DFT results

Within r2SCAN+U, Cu7PtO6 (C2/m, no. 12) is found to have a unit cell volume of 344.4 Å³ and a number of atoms in the cell of 28.

Within WC, Nb2CrSi6 (C222, no. 21) is found to have a conventional cell volume of 245.7 Å³ and a number of formula units Z of 2.

Within r2SCAN+rVV10+SOC, RbAsF6 (rubidium hexafluoroarsenate(V)) (R-3, no. 148) is found to have a unit cell volume (hexagonal axes) of 343.5 Å³ and a number of atoms in the cell of 24.

Sr2Ge (distrontium germanide) (Fm-3m, no. 225) was studied in DFT-r2SCAN, where its conventional cell volume equals 447.1 Å³ and its number of formula units Z equals 4.

Within PET-OMat-S+D3(BJ) (machine-learned potential), BiSbSe2Te (R3m, no. 160) is found to have a unit cell volume (hexagonal axes) of 437.6 Å³ and a number of atoms in the cell of 15.

Within DFT-PBEsol, Hf2Mo3N4 (P-3m1, no. 164) is found to have a volume of the unit cell (Z = 1) of 102.0 Å³.

TiCrC2 (R-3m) was studied in DFT-PBE (remark: doubtful), where its cell volume (hexagonal axes, 12 atoms) equals 110.4 Å³.

Within DFT-r2SCAN, Y2Co2Ga (P4/mbm) (remark: doubtful: it relaxed to a cell whose proportions differ from the given one's by over 8%) is found to have a unit-cell volume (Z = 2) of 191.7 Å³ and a volume per atom of 19.17 Å³.

Ag5NiSn2 (Pmm2, no. 25) was studied in DFT-PBEsol, where its unit cell volume (8 atoms) equals 137.3 Å³.

PtZnGa (I4/mmm, no. 139) was studied in DFT-r2SCAN, where its unit cell volume (Z = 4) equals 206.3 Å³.

Ti3Ta2B6 (Cmmm, no. 65) was studied in DFT-r2SCAN, where its unit cell volume equals 225.1 Å³, its number of formula units Z equals 2 and its volume per atom equals 10.23 Å³.

Li2CdSnTe4 (I-4, no. 82) was studied in PET-MAD-S 1.6+D3(BJ) (machine-learned potential), where its volume of the conventional unit cell equals 516.1 Å³ and its number of atoms in the cell equals 16.